rVV10 predicts that half-Heusler LiGaSi has a unit-cell volume (Z = 4) of 209.0 Å³.
MACE-MPA-0 (machine-learned potential) gives BaNa2HfSe3S [Cm, No. 8] a unit-cell volume (Z = 2) of 453.9 Å³ and a volume per atom of 28.37 Å³.
r²SCAN gives Ca4Al3Si3 [P-3m1, No. 164] a unit-cell volume of 500.0 Å³ and a number of formula units Z of 2.
LDA predicts that MnAgZnIn [P4mm, No. 99] (remark: doubtful: it relaxed to a cell whose proportions differ from the given one's by over 8%) has a unit-cell volume of 60.01 Å³ and a number of formula units Z of 1.
r²SCAN predicts that Ni3GeS [Pmc21] has a unit-cell volume of 134.9 Å³, a number of atoms in the cell of 10 and a volume per atom of 13.49 Å³.
LDA predicts that AgCuAl [Imma] has a unit-cell volume of 164.4 Å³ and a number of formula units Z of 4.
r²SCAN gives CaIr2GaGe [P4/nmm, No. 129] a unit-cell volume of 179.2 Å³ and a number of atoms in the cell of 10.
r²SCAN gives Co4In3Ni3 [P3m1, No. 156] a unit-cell volume (Z = 1) of 150.0 Å³.
PBEsol predicts that Zn2NF [I41/amd, No. 141] has a unit-cell volume (16 atoms) of 176.1 Å³ and a volume per atom of 11.01 Å³.
r²SCAN+rVV10 gives Cs4K2SbAs [P-6m2, No. 187] a unit-cell volume of 369.0 Å³ and a number of formula units Z of 1.
r²SCAN gives LiMgBeAl2PTe4 [P21, No. 4] a unit-cell volume (Z = 2) of 532.8 Å³ and a volume per atom of 26.64 Å³.
rev-vdW-DF2 predicts that HgGaCl4 [P-1, No. 2] has a unit-cell volume of 323.0 Å³, a number of formula units Z of 2 and a volume per atom of 26.91 Å³.
PBEsol predicts that ZrRhSb [F-43m, No. 216] has a unit-cell volume (Z = 4) of 244.2 Å³ and a volume per atom of 20.35 Å³.
PBEsol predicts that Cu2Cd2PSb [R3m, No. 160] has a unit-cell volume (hexagonal axes) of 366.4 Å³ and a number of formula units Z of 3.
SevenNet-l3i5 (machine-learned potential) predicts that β-MoGe2 [I4/mmm] has a unit-cell volume of 92.56 Å³, a number of formula units Z of 2 and a volume per atom of 15.43 Å³.
PET-OMat-S (machine-learned potential) gives InGaNBi [Pmn21] a unit-cell volume (8 atoms) of 184.7 Å³.
PBE+U predicts that Li4TaFe3O8 [P2, No. 3] has a unit-cell volume (Z = 1) of 158.2 Å³ and a volume per atom of 9.890 Å³.
rVV10 predicts that SbBN2 [C2/m, No. 12] has a unit-cell volume (Z = 4) of 225.6 Å³.
LDA predicts that zinc-blende BeSe [F-43m, No. 216] has a unit-cell volume of 132.1 Å³, a number of formula units Z of 4 and a volume per atom of 16.51 Å³.
MEAM (force field) gives hexagonal close-packed Li a unit-cell volume (2 atoms) of 42.52 Å³.
HSE06 predicts that CdGeO3 [C2/c, No. 15] has a unit-cell volume (40 atoms) of 527.7 Å³.
PBEsol+D3 predicts that CdHg2Te3 [Cm] has a unit-cell volume (Z = 4) of 809.0 Å³.
r²SCAN predicts that TlNbSe3 [Cmc21, No. 36] has a unit-cell volume of 555.2 Å³ and a number of formula units Z of 4.
r²SCAN gives TiPd3Cd2H [P4/mmm] a unit-cell volume (7 atoms) of 100.9 Å³.
PBE predicts that HfNbGe2O8 [P-4m2, No. 115] has a unit-cell volume (Z = 1) of 131.2 Å³ and a volume per atom of 10.93 Å³.
vdW-DF-cx predicts that TaWMoIr [F-43m, No. 216] has a unit-cell volume (Z = 4) of 252.5 Å³ and a volume per atom of 15.78 Å³.
r²SCAN gives SrSnS3 [Pnma, No. 62] a unit-cell volume (20 atoms) of 459.6 Å³.
r²SCAN+U gives Sr3FeRhO6 [R-3c] a unit-cell volume (hexagonal axes) of 876.5 Å³, a number of atoms in the cell of 66 and a volume per atom of 13.28 Å³.
MEAM (force field) predicts that L10 CoNi has a unit-cell volume of 22.03 Å³, a number of atoms in the cell of 2 and a volume per atom of 11.01 Å³.
r²SCAN predicts that LaMgSnF [P4/nmm, No. 129] has a unit-cell volume of 179.8 Å³ and a number of formula units Z of 2.
r²SCAN+U predicts that Ba4Mn3PuO12 [C2/m] has a unit-cell volume of 559.2 Å³ and a number of formula units Z of 2.
HSE06 gives Zn2Ge3O8 [P4332] a unit-cell volume (Z = 4) of 556.9 Å³.